LuSI (Pmmn, No. 59) / r2SCAN+rVV10 / convex hull distance ΔE_hull: 0.0 meV per atom / atomisation energy per atom: 5.04 eV/atom / calculated density: 5.75 g/cm³ / heat of formation with spin-orbit effects included: -1.988 eV/atom [observed: LuSI (hexagonal): density = 5.7 g/cm³ (X-ray density)]
ordered Sr0.5Ca0.5AuGa (P-3m1, No. 164) / LDA (remark: doubtful: it includes the strain energy of another functional's geometry) / formation enthalpy: -0.69 eV/atom
rutile GeO2 (P42/mnm), O vacancy / r2SCAN with HSE06 band edges (remark: further charges may be stable) / ZPL for capture of a valence-band hole (initial charge state 0): 2.44 eV / dFC (hole capture, initial charge state 0): 1.18 eV / mean phonon energy Eph for capture of a hole by the 0 charge state: 62 meV / lower-bound Huang-Rhys factor for capture of a hole by the defect with charge 0: 19.2 / classical activation barrier to radiationless hole capture at a centre of charge 0: 0.33 eV / photoluminescence peak energy for radiative recombination of a valence-band hole with the defect in charge state 0: 1.25 eV
B3 AlSb, neutral aluminum monovacancy, under aluminum-rich conditions / r2SCAN+rVV10 / E_f: 3.17 eV